We ran DFT-PBEsol on BiScLi₂Te₄ (space group #10) and found that its unit cell volume is 215.3 Å³ and its number of atoms in the cell is 8.
When Y3ScO (space group Pm-3m) is calculated with DFT-r2SCAN, the unit cell volume (Z = 1) is 115.9 Å³.
We ran PET-MAD-S 1.6 (machine-learned potential) on Sr₄Po₃S (space group #221) and found that its unit cell volume is 294.4 Å³, its number of formula units Z is 1 and its volume per atom is 36.80 Å³.
When rock-salt TiN (space group #225) is calculated with DFT (LDA), the unit cell volume is 72.88 Å³ and the number of formula units Z is 4.
We ran r2SCAN+U+rVV10 on CoWO₇Se (space group #2) and found that its unit cell volume is 285.0 Å³ and its number of formula units Z is 2.
When ordered BaSr₀.₂₅Ca₀.₇₅Bi (space group #121) is calculated with PET-OMat-S (machine-learned potential), the unit cell volume (24 atoms) is 986.8 Å³ and the volume per atom is 41.12 Å³.
We ran DFT-r2SCAN on La6Pt2N (space group P21/c) and found that its unit cell volume is 513.7 Å³, its number of atoms in the cell is 18 and its volume per atom is 28.54 Å³.
We ran DFT-r2SCAN on AlGaCuZn (space group #67) and found that its unit cell volume is 229.8 Å³ and its number of atoms in the cell is 16.
We ran DFT-r2SCAN on InY₃Te₆ (space group #146) and found that its unit cell volume (hexagonal axes, Z = 3) is 1057 Å³.
When OsO₄ (space group #15) is calculated with optB88-vdW, the unit cell volume is 315.2 Å³ and the number of formula units Z is 4.
We ran r2SCAN0 on VOCl (space group Pmmn) and found that its unit cell volume (6 atoms) is 102.0 Å³.
We ran r2SCAN+rVV10 on CrMnTe₂I (space group #62) and found that its unit cell volume (Z = 4) is 548.2 Å³.
We ran rVV10 on TiMnS4 (space group C2/m) and found that its unit cell volume (Z = 2) is 226.2 Å³.
We ran DFT-r2SCAN on double perovskite ReBa₂LiO₆ and found that its unit cell volume (Z = 4) is 536.0 Å³.
When Ni₂SiO₄ (space group #62) is calculated with DFT-r2SCAN, the unit cell volume is 281.4 Å³ and the number of atoms in the cell is 28.
We ran DFT-PBE on chalcopyrite ZnGeAs₂ (space group #122) and found that its unit cell volume is 376.5 Å³ and its number of formula units Z is 4.
When AuSc₃Y₃Si₂ (space group #189) is calculated with DFT-r2SCAN, the unit cell volume (Z = 1) is 208.8 Å³.
When Ti3W (space group Amm2) is calculated with DFT-r2SCAN, the unit cell volume is 133.1 Å³, the number of atoms in the cell is 8 and the volume per atom is 16.63 Å³.
When Cu₂CoO₃ (space group #65) is calculated with DFT-PBEsol (remark: not the ground state), the unit cell volume (12 atoms) is 117.0 Å³.
When Pt₂Ir₃P₂ (space group #12) is calculated with r2SCAN+rVV10, the unit cell volume is 410.8 Å³ and the number of atoms in the cell is 28.
When Nb₇HfMgCuO₂₁ (space group #1) is calculated with DFT-r2SCAN, the unit cell volume (31 atoms) is 342.9 Å³ and the volume per atom is 11.06 Å³.
We ran MACE-MPA-0 (machine-learned potential) on CrMgO₂ (space group #123) (remark: not the ground state) and found that its unit cell volume is 46.18 Å³ and its number of formula units Z is 1.
When Al₂SrSi₂ (space group #164) is calculated with DFT-PBEsol, the unit cell volume is 110.8 Å³, the number of formula units Z is 1 and the volume per atom is 22.15 Å³.
We ran DFT (LDA) on Ni₇Nb (space group #225) (remark: doubtful) and found that its unit cell volume is 348.9 Å³ and its number of atoms in the cell is 32.